DFT results

tetragonal CaAuZn3 (space group I4mm, no. 107) was studied in vdW-DF3-opt2, where its unit cell volume (Z = 2) equals 190.0 Å³.